First-principles data

SrSb2O4 (C2/m), at 600 K by r2SCAN+rVV10 → b-direction phonon thermal conductivity k_ph 4.6 W m-1 K-1
Heusler Cu₂TiAl (110) surface, terminated by Cu₂TiAl over Cu₂TiAl by r²SCAN → vacuum work function 4.63 eV
SrAg2O2 (I41/amd) by r²SCAN → avg. Bader vol. (Ag) 19.2 Å³, avg. Bader vol. (Sr) 17.1 Å³, avg. Bader vol. (O) 14.0 Å³
MgAl₂SiN₄ (I4̄2m), at T = 300 K by r²SCAN → median mean free path of heat-carrying phonons 170 nm, median heat-carrier speed 6.4 km s⁻¹, median lifetime of the phonons responsible for heat conduction 25 ps
Cu2ZnSiS4 (Pmn21), neutral Zn vacancy, Zn-rich by r²SCAN → energy of formation with atoms fixed at their unrelaxed positions 2.46 eV
CdS (P6₃mc), point defect P_S, Wyckoff position 2a at (0, 0, 0.19), chemical potentials most favourable to the defect by r2SCAN+rVV10 with HSE06 band edges → defect formation energy of the +2 charge state for E_F at the valence band edge 0.69 eV, defect formation energy of the +1 charge state for E_F at the valence band edge 0.95 eV, defect formation energy of the 0 charge state for E_F at the valence band edge 1.25 eV, defect formation energy of the -1 charge state for E_F at the valence band edge 2.28 eV
ScIrCuSn (F4̄3m) by r²SCAN → electron occupation of the 5s subshell per tin atom 1.4, E_F-referenced center of mass of the occupied Sn 5s partial DOS -8.64 eV, electron occupation of the 5p subshell per tin atom 3.1, E_F-referenced center of mass of the occupied Sn 5p partial DOS -3.98 eV
Na₃CuTa₄O₁₂ (101̄0) surface (R3) by r²SCAN → E_surf 1.17 J/m^2
Ca₈SbAs₅ (I4̄) by r2SCAN+rVV10 → partial DOS of Ca 3d states at E_F per eV and Ca atom 0.27, partial DOS of Sb 5s states at E_F per eV and Sb atom 0.006, partial DOS of Sb 5p states at E_F per eV and Sb atom 1.99, partial DOS of As 4s states at E_F per eV and As atom 0.005, partial DOS of As 4p states at E_F per eV and As atom 1.01
Ca(BF₄)₂ (C2/m) by r²SCAN → hull distance 37 meV atom⁻¹, cohesion energy 5.38 eV atom⁻¹, ρ 2.51 g/cc
TlIn₂UCl₈ (P2/m) by r2SCAN+rVV10 → hole effective mass parallel to the layers 5.4 mₑ, density-of-states mass m_d* for holes 7.5 mₑ, effective density of states in the valence band at 300 K 5.1e+20 per cm³, splitting between the top valence band and the next same-spin band 0.19 eV, energy spacing ΔE between the α- and β-spin valence-band tops 0.00 eV
CuAuAl₂Te₄ (I4̄) by r2SCAN + spin-orbit coupling → undoped Seebeck coefficient at 600 K -621 uV/K, undoped Seebeck coefficient at 900 K -413 uV/K
WFeSn (F4̄3m) by r²SCAN → bulk modulus K 203 GPa
Bi₄Ta₂O₁₁ (P1̄), point defect Ti_Ta, 2i site at (0.42, 0.7, 0.69), under the growth conditions most favorable for the defect by r2SCAN with HSE06 band edges → defect formation energy of the -1 charge state for E_F at the valence band edge 1.98 eV, defect formation energy of the -2 charge state for E_F at the valence band edge 5.55 eV
Ti2CoNi (P4/mmm) by r²SCAN → interband contribution to ε_2 at 3 eV 26, interband contribution to ε_2 at 5 eV 12
YSc2 (Cmcm) by r²SCAN → reflectivity for light of wavelength 450 nm 57 %, reflectivity for light of wavelength 550 nm 54 %, reflectivity for light of wavelength 633 nm 55 %, reflectivity for light of wavelength 650 nm 54 %
BaAgScSe₂S (Cmcm) by r²SCAN → hull distance 35 meV atom⁻¹, cohesion energy 4.52 eV atom⁻¹, ρ 5.42 g/cc
Ag₂Ga₂SeS₃ (C2), at T = 300 K by r²SCAN → 3rd-order/2nd-order force ratio in percent for thermal displacements with classical statistics 22, Γ_4ph as a percentage of Γ_total for heat-carrying phonons 27, off-diagonal contribution to lattice thermal conductivity in percent 15
MgZrAg (P4/nmm) by EAM (force field) (remark: doubtful: it relaxed to a cell whose proportions differ from the given one's by over 8%) → min. optical phonon freq. at Γ (imag. as negative) 81.22 cm^-1
NbVAu₂ (P4/mmm), biaxial ε_∥ = +1.5%, (110) plane by GGA-PBEsol → min. optical phonon freq. at Γ (imag. as negative) 78.09 cm^-1
Ta₄Co₅As₅ (I4̄), point defect Se_As, growth environment most conducive to this defect, lattice site 2c (0, 0.5, 0.25) by r2SCAN with HSE06 band edges → defect formation energy at mid-gap 0.43 eV
FeAlSi₂ (Cmcm) by r²SCAN (remark: metallic, and in good metals electrons carry most of the heat) → K/G 1.66, longitudinal elastic wave velocity (v_l) 8.09 km s⁻¹, shear sound velocity 4.68 km s⁻¹, average sound speed v_avg 5.19 km s⁻¹, Debye temp. 660 K, lower limit of lattice thermal conductivity 1.8 W m-1 K-1
Zn₄TeSe₃ (Pm3̄m) by PET-OMat-S (machine-learned potential) → bulk modulus K 52 GPa
BaClF₅ (P2₁/m) by the RPA on formation and cohesion (on r2SCAN's orbitals) → ACFDT-RPA formation energy -2.01 eV atom⁻¹, E_coh (RPA) 2.95 eV atom⁻¹
SnSe₅ (C2/m) by HSE → computed VBM–CBM gap 1.07 eV
C10H8FNO4 (P-1) by r2SCAN+rVV10 shifted to the HSE06 gap → 589 nm refractive index along an indicatrix axis inclined at 37° to b 1.52, refractive index at 589 nm in a direction 6° from the a axis 1.90, n(589 nm) at 37° from c 3.19
SnSeS (P6₃mc), Sn-119 Moessbauer spectrometry by r2SCAN+rVV10 → Sn Mössbauer shift δ (w.r.t. CaSnO₃ or SnO₂) 1.23 mm/s, QS(Sn) -0.05 mm/s, V_zz(Sn) 0.62 ×10²¹ V/m², Sn quadrupolar asymmetry parameter η_Q 0.00
Na₂FeCl₂F₄ (C2/m) by r2SCAN+U → hole effective mass m_h* at 18° to the [101] axis 3.5 mₑ, hole effective mass m_h* at 9° to the [101̄] axis 12 mₑ
Ba₂SiO₂S₂ (P2₁/m) by r²SCAN → bulk modulus under hydrostatic loading 43.5 GPa
Hg3PaCl6 (C2/m) by r2SCAN+rVV10 → avg. Bader vol. (Hg) 32.1 Å³, avg. Bader vol. (Pa) 17.6 Å³, avg. Bader vol. (Cl) 33.0 Å³
NaLi₂RuF₆ (R3) by r²SCAN → hull distance 58 meV atom⁻¹, cohesion energy 4.19 eV atom⁻¹, ρ 3.70 g/cc
Ba₂SeF₂ (Fddd) by r2SCAN+rVV10 shifted to the HSE06 gap → index of refraction along a at a wavelength of 589 nm 1.99, RI at 589 nm (along b) 2.00, refractive index at 589 nm for light polarized along c 1.97